* CsFe(SeO4)2 (P-3m1, no. 164): r2SCAN+U average spin moment per Fe atom including induced moments 5 μ_B
* BeGeN2 (Pna21), Ge vacancy, in equilibrium with the phases into which the crystal would decompose: r2SCAN with HSE06 band edges (remark: further charges may be stable) E_form at the VBM (q = +4) 3.25 eV, E_form at the VBM (q = +3) 3.57 eV, E_form at the VBM (q = +2) 4.20 eV, E_form at the VBM (q = +1) 5.55 eV, E_form at the VBM (q = 0) 7.38 eV, E_form at the VBM (q = -1) 9.15 eV
* Ba2SrGa (P4/mmm): MS-PBEl calculated bandgap 0.00 eV
* (01-12)-oriented Rh2H3 surface (R-3c, no. 167): r²SCAN work function 5.49 eV